First-principles data

the RuO2(110)/monolayer GaSe contact was studied in r2SCAN+rVV10, where its work of adhesion W_adh for rigid separation equals 0.357 J/m², its interfacial spacing equals 2.34 Å, its contact work function equals 5.46 eV and its change in vacuum level upon adsorption of the 2D material equals -0.0796 eV.